DFT results

r²SCAN+SOC run on BaTiSe3 [P63/mmc] (remark: The undoped crystal's own electrons and holes change the coefficient by 10 μV/K or more up to 10²¹ per cm³ at 300 K, up to 10²¹ at 600 K and up to 10²¹ at 900 K, and the second set's often at heavier doping and lower temperature too. Those values, of which some even have their sign reversed, hang on the overlap, and on giving electrons and holes the same relaxation time. r2SCAN can close a real gap. HSE06 gives these bands no gap) finished: S_undoped(300 K) with DOS scattering = -28 uV/K, S_undoped(600 K) with DOS scattering = -42 uV/K, S_undoped(900 K) with DOS scattering = -45 uV/K
PET-MAD-S 1.6 (machine-learned potential) run on Ca3W2N6 [I4/mmm], -3.6% biaxial strain in the (001) plane (remark: without LO-TO splitting) finished: ω_max(Γ) = 868 1/cm
r²SCAN run on BaCuIn2 [Cmcm] finished: Cu quadrupolar coupling constant C_Q (absolute value) = 9.55 MHz, highest nuclear quadrupole resonance frequency of copper = 5.04 MHz, principal EFG component V_zz at the In site = 6.54 ×10²¹ V/m², In quadrupolar asymmetry parameter η_Q = 0.92, In quadrupolar coupling constant C_Q (absolute value) = 122 MHz, highest nuclear quadrupole resonance frequency of indium = 18.9 MHz
r²SCAN run on MnPt5Ge [P4/mmm] finished: principal EFG component V_zz at the Mn site = -0.24 ×10²¹ V/m², Mn quadrupolar asymmetry parameter η_Q = 0.00, Mn quadrupolar coupling constant C_Q (absolute value) = 1.95 MHz, highest nuclear quadrupole resonance frequency of manganese = 0.584 MHz, Ge quadrupolar asymmetry parameter η_Q = 0.00
r²SCAN run on CdIr2O6 [P-31m] finished: electron effective mass in the ab plane = 2.9 m_e, electron effective mass m_e* along the c direction = 7.2 m_e
r²SCAN run on ScZrRu [Ima2] finished: imaginary dielectric function ε_2 (interband only) at 3 eV = 17, imaginary dielectric function ε_2 (interband only) at 5 eV = 8.3
rVV10 run on hcp Mg [P63/mmc] (remark: without LO-TO splitting) finished: ω_max(Γ) = 255 1/cm; vs experiment: highest zone-centre phonon 7.23 THz, or 241 cm⁻¹ (hcp, 290 K, Γ3+ mode, from force-constant fit to measured phonon data)
r²SCAN run on Hf3Zr3NiSn2 [P-62m], 119Sn Mössbauer spectrum finished: Sn Mössbauer isomer shift with respect to CaSnO3 or SnO2 = 1.69 mm/s, quadrupole splitting ΔE_Q of Sn = -1.02 mm/s, principal EFG component V_zz at the Sn site = 12.3 ×10²¹ V/m², Sn quadrupolar asymmetry parameter η_Q = 0.00
r²SCAN+rVV10 with HSE06 band edges run on P3m1 CuScS2 (11-20)/P42/mnm TiO2 (110) interface finished: valence band step from TiO2 to CuScS2 = 2.59 eV, conduction band step from TiO2 to CuScS2 = 1.07 eV
r²SCAN+rVV10 shifted to the HSE06 gap run on LaAuS2 [C2/m] finished: long-wavelength refractive index = 2.45, ε_inf = 6.01, RI at 589 nm = 2.62, birefringence Δn at long wavelengths = 0.350, optical anisotropy Δn (589 nm) = 0.425, direct optical absorption onset E_onset at 1 μm⁻¹ = 2.89 eV
r²SCANh run on Hg2WO4 [C2/c] (remark: without LO-TO splitting) finished: ω_max(Γ) = 930 1/cm
r²SCAN run on Ta6VMn5 [Cmmm] finished: DOS at E_F = 0.39 per eV per atom
r²SCAN run on Ca2Pd3Bi [R-3m] finished: CIELAB lightness L* = 82, CIE a* = 0.00, b* (CIELAB color) = 7, chroma (C*_ab) = 7
r²SCAN run on BaAu2P4 [Fddd], neutral Au vacancy, Au-rich finished: energy of formation = 1.00 eV
r²SCAN run on ordered Hf0.75Zr0.25O2 [I-42m] finished: density ρ = 9.37 g/cc, energy above the convex hull of competing phases = 43 meV atom⁻¹, E_coh per atom = 7.70 eV per atom
PET-OMat-S (machine-learned potential) run on Zn2TeSe [I-42d] finished: volume per atom = 26.5 Å³/atom
PBEsol+U run on Sr2ZnNAs (100) surface [P21/m], 13.0 Å film finished: surface electron affinity χ = 1.82 eV
r²SCAN run on Cu3InTiSe4 [P21/m] finished: principal EFG component V_zz at the In site = -4.55 ×10²¹ V/m², In quadrupolar asymmetry parameter η_Q = 0.38, In quadrupolar coupling constant C_Q (absolute value) = 84.9 MHz, highest nuclear quadrupole resonance frequency of indium = 14.0 MHz, principal EFG component V_zz at the Ti site = -1.11 ×10²¹ V/m², Ti quadrupolar asymmetry parameter η_Q = 0.06
AM05 run on Ta2Mo5 [R-3m] finished: average DOS within approximately ±0.2 eV of the Fermi level = 0.459 states/eV per atom
GFN1-xTB (tight binding) run on Co3Si [P63/mmc], -2.4% uniaxial strain along [0001] finished: volume per atom = 10.4 Å³/atom
r²SCAN run on CePt2Al2 [P4/nmm] finished: average Bader charge of Ce = 1.62 e, average Bader charge of Pt = -2.65 e, average Bader charge of Al = 1.84 e
r²SCAN run on B19 WIr [Pmma], -1.5% biaxial strain in the (100) plane finished: first-shell Ir bond distance (max.) = 2.806 angstrom, out-of-plane strain normal to (100) = 0.924 %
r²SCAN run on BaGa2Sn3 [P6/mmm] finished: imaginary dielectric function ε_2 (interband only) at 0.5 eV = 147, imaginary dielectric function ε_2 (interband only) at 0.75 eV = 87, imaginary dielectric function ε_2 (interband only) at 1 eV = 51, imaginary dielectric function ε_2 (interband only) at 1.25 eV = 32, imaginary dielectric function ε_2 (interband only) at 1.5 eV = 28, imaginary dielectric function ε_2 (interband only) at 2 eV = 19
r²SCAN run on BaIr2Cu [R3m] finished: principal EFG component V_zz at the Ba site = -18.8 ×10²¹ V/m², Ba quadrupolar asymmetry parameter η_Q = 0.00, Ba quadrupolar coupling constant C_Q (absolute value) = 107 MHz, highest nuclear quadrupole resonance frequency of barium = 53.6 MHz, principal EFG component V_zz at the Cu site = 5.49 ×10²¹ V/m², Cu quadrupolar asymmetry parameter η_Q = 0.00
r²SCAN run on AgZnIn3 [P21/m] finished: 4d orbital population per Ag atom (occupied states) = 9.8, Ag 4d-band center vs. E_F (occupied states) = -5.22 eV, 3d orbital population per Zn atom (occupied states) = 10, Zn 3d-band center vs. E_F (occupied states) = -7.84 eV, 5s orbital population per In atom (occupied states) = 1.3, In 5s-band center vs. E_F (occupied states) = -5.09 eV
r²SCAN run on NdTl3 [Pm-3m] finished: temperature coefficient of resistance (TCR) at 300 K = 0.34 % per K, ρ(77 K) = 4.3 uOhm cm, ρ_wire (8 nm, 300 K, best of three axes) = 36 uOhm cm, current-weighted electron mean free path at 300 K = 7.6 nm, τ_Drude (300 K) = 7.2 fs, electronic part of the thermal conductivity at 300 K derived from the electrical resistivity via the W–F law = 39 W m⁻¹ K⁻¹
r²SCAN run on Sc4PdCu2Zn [R-3m] finished: CIELAB lightness L* = 69, CIE a* = 2, b* (CIELAB color) = 9, chroma (C*_ab) = 9
HSE run on RbGdMnS3 [Cmcm] finished: calculated minimum direct energy gap = 3.12 eV
LDA run on InSb2Te4, sheet, two layers, parallel, Te over Sb finished: calculated energy band gap = 0.00 eV
r²SCAN+rVV10 run on ε-GaTe (0001) surface, outermost layer Te, subsurface Ga, from the bulk band edges finished: surface electron affinity χ = 3.96 eV
DD-RSH-CAM run on CsScS2 [R-3m] finished: calculated energy band gap = 3.14 eV
r²SCAN run on Nb2RhAu [P4/mmm] finished: DOS at E_F = 0.81 per eV per atom